Calculated properties

GW (G0W0@r2SCAN) run on LaSeF in P6_3/mmc finished: quasiparticle weight at the valence band maximum = 0.79, renormalisation factor Z at the conduction-band minimum = 0.80
GW (G0W0@r2SCAN) run on brannerite-type CuV2O6 in C2/m finished: quasiparticle weight at the valence band maximum = 0.65, renormalisation factor Z at the conduction-band minimum = 0.66
GW (G0W0@r2SCAN) run on monoclinic CuF2 finished: quasiparticle weight at the valence band maximum = 0.64, renormalisation factor Z at the conduction-band minimum = 0.62
GW (G0W0@r2SCAN) run on La3GaO6 in Cmc2_1 finished: quasiparticle weight at the valence band maximum = 0.77, renormalisation factor Z at the conduction-band minimum = 0.83
GW (G0W0@r2SCAN) run on BaLaAuSe3 in Cmcm finished: quasiparticle weight at the valence band maximum = 0.77, renormalisation factor Z at the conduction-band minimum = 0.80, calculated E_gap with SO coupling = 2.33 eV, calculated E_g^dir (with SOC) = 2.33 eV